Calculated properties

According to DFT (PBEsol), hexagonal InCo2 (No. 194) has a volume of the conventional unit cell (6 atoms) of 80.56 Å³ and a volume per atom of 13.43 Å³. According to r2SCAN+D3(BJ)-ATM, Hg3STeSe (Cc) has a unit cell volume of 713.6 Å³, a number of atoms in the cell of 24 and a volume per atom of 29.73 Å³. At the HSE06 hybrid DFT level, tetragonal PdIr3Y4 (No. 123) shows a cell volume V (Z = 1) of 160.9 Å³ and a volume per atom of 20.12 Å³. According to r2SCAN meta-GGA, orthorhombic CdTl2CsF5 (No. 71) has a unit cell volume (Z = 2) of 369.9 Å³ and a volume per atom of 20.55 Å³. According to MACE-MPA-0 (machine-learned potential), CrB-type CaSi (Cmcm) has a volume of the unit cell (Z = 4) of 188.8 Å³. According to r2SCAN meta-GGA, trigonal lithium hexafluorozirconate has a unit cell volume (9 atoms) of 98.55 Å³. At the r2SCAN meta-GGA level, rhombohedral Ni4Co3Si13As (No. 146) shows a unit cell volume (hexagonal axes, Z = 3) of 812.1 Å³. At the DFT-LDA level, CuAu-ordered Ga2AsSb (No. 115) shows a unit cell volume of 99.82 Å³ and a number of formula units Z of 1. According to MACE-MPA-0 (machine-learned potential), Re2Si (P63/mmc) has a cell volume (6 atoms) of 83.42 Å³. At the r2SCAN meta-GGA level, monoclinic W2YCsO8 (No. 15) shows a unit cell volume of 660.0 Å³, a number of formula units Z of 4 and a volume per atom of 13.75 Å³. According to DFT (PBEsol), monoclinic GaAlLa2O6 (No. 14) has a unit cell volume (20 atoms) of 224.7 Å³. According to r2SCAN meta-GGA, orthorhombic Nb3CN2 (No. 71) has a volume of the unit cell of 131.8 Å³ and a number of formula units Z of 2.